| Formula | Space group | Theory | Result |
|---|---|---|---|
| Ag₉NTe₃ | Pm3̄m | BEEF-vdW | unit-cell volume 290.5 Å³; number of atoms in the cell 13; volume per atom 22.34 Å³ |
| Hg4CdSeTe4 | R3m | GAM | unit cell volume (hexagonal axes) 1140 Å³; number of formula units Z 3 |
| ScGaTe₂Se | P6₃/mmc | r2SCAN+rVV10 | cell volume V (10 atoms) 287.0 Å³; volume per atom 28.70 Å³ |
| Tl2NiGeO5 | P21/m | r2SCAN+U | volume of the unit cell 524.9 Å³; number of atoms in the cell 36; volume per atom 14.58 Å³ |
| ScAlO₃ | R3c | PBEsol | volume of the conventional unit cell (hexagonal axes, Z = 6) 292.1 Å³ |
| Cu₂Ag | C2/m | r2SCAN | volume of the unit cell (Z = 4) 161.4 Å³; volume per atom 13.45 Å³ |
| YAgTe₂ | P4̄2₁m | r2SCAN | unit cell volume 239.4 Å³; number of formula units Z 2 |
| Ba₆Ga₁₀Al₂O₂₃(O₂) | C2 | r2SCAN | volume of the unit cell 1327 Å³; number of atoms in the cell 86 |
| CdCl₂ | Fm3̄m | PBE+D3(BJ) | unit-cell volume 276.2 Å³; number of formula units Z 4; volume per atom 23.02 Å³ |
| Cu₂NiSiO₅ | C2/m | r2SCAN | unit-cell volume (36 atoms) 403.2 Å³; volume per atom 11.20 Å³ |
| CsRb2LuTa2O8 | P-3m1 | r2SCAN | unit cell volume 266.3 Å³; number of atoms in the cell 14 |
| YZr8Al3 | P4/mmm | r2SCAN | cell volume V (12 atoms) 258.6 Å³ |
| PbMgO₂ | P4mm | LDA | unit cell volume 66.89 Å³; number of atoms in the cell 4 |
| Nb₂Ru₃Ga | Cmmm | r2SCAN | cell volume V (Z = 2) 180.0 Å³ |
| Li₂BiNbO₆ | R3̄ | PBEsol | cell volume (hexagonal axes, 30 atoms) 342.3 Å³ |
| beta-Sn₃N₄ | - | MACE-MPA-0 (machine-learned potential) | volume of the conventional unit cell (Z = 2) 239.0 Å³ |